Calculated properties

crystal  space group  functional  result
Cu6 S4 Se4 Sn1 W1  Imm2  LDA  formation enthalpy -0.39 eV/atom
TaSbO5  P4/n  GGA-PBEsol  wavenumber of the lowest-lying optical phonon at the Brillouin zone centre (negative if imaginary) 60.38 cm^-1; relative permittivity ε_r (electronic contribution, averaged over directions) 4.928; isotropically averaged refractive index n(λ → ∞) 2.220